DFT-r2SCAN gives LiSr2AlSi2 (space group Ibam) a volume of the unit cell of 572.6 Å³, a number of formula units Z of 4 and a volume per atom of 23.86 Å³.

PET-OMAD-S (machine-learned potential) predicts that D022 NbAl3 (space group I4/mmm) has a volume of the unit cell (Z = 2) of 125.2 Å³.

HISS+SOC predicts that MgHg4Se5 (space group I-4, tetragonal) has a volume of the unit cell of 560.8 Å³ and a number of atoms in the cell of 20.

DFT-PBE predicts that Ba4Fe2S4I5 (space group I4/m) has a volume of the unit cell of 992.7 Å³, a number of atoms in the cell of 30 and a volume per atom of 33.09 Å³.

DFT-HSE06 gives FrYS2 (space group R-3m, rhombohedral) a volume of the unit cell (hexagonal axes, Z = 3) of 357.7 Å³.

DFT-r2SCAN gives LiY4Al3 (space group I4/mmm, tetragonal) a volume of the unit cell of 381.8 Å³ and a number of atoms in the cell of 16.

DFT (LDA) predicts that RuFe3C4 (space group R3, rhombohedral) has a volume of the unit cell (hexagonal axes) of 206.0 Å³, a number of formula units Z of 3 and a volume per atom of 8.583 Å³.

PBEsol+D3(BJ) gives CdZn4Se4Te (space group Imm2, orthorhombic) a volume of the unit cell of 474.5 Å³ and a number of formula units Z of 2.

SevenNet-l3i5 (machine-learned potential) predicts that Nb4WCr (space group P4/mmm, tetragonal) has a volume of the unit cell of 101.5 Å³ and a number of atoms in the cell of 6.

LDA+U predicts that Ge2HfTiO6 (space group Amm2, orthorhombic) has a volume of the unit cell (20 atoms) of 252.3 Å³.

SevenNet-l3i5 (machine-learned potential) gives Hf3Ta2NbN6 (space group P3m1, trigonal) a volume of the unit cell (12 atoms) of 135.5 Å³.

DFT-r2SCAN gives K3SrF5 (space group P4/nmm, tetragonal) a volume of the unit cell of 1314 Å³ and a number of atoms in the cell of 72.

r²SCAN+rVV10 predicts that MnPdPtO6 (space group P-31m, trigonal) (remark: not the ground state) has a volume of the unit cell (18 atoms) of 199.5 Å³.

HSE12s predicts that Nb3B4 (space group Immm, orthorhombic) has a volume of the unit cell of 143.9 Å³ and a number of formula units Z of 2.

DFT-PBEsol gives Sr2ZnReO6 (space group I4/m, tetragonal) a volume of the unit cell of 246.9 Å³, a number of atoms in the cell of 20 and a volume per atom of 12.35 Å³.

DFT-PBEsol gives PZT 50/50 (space group P4/mmm, tetragonal) a volume of the unit cell of 131.2 Å³ and a number of atoms in the cell of 10.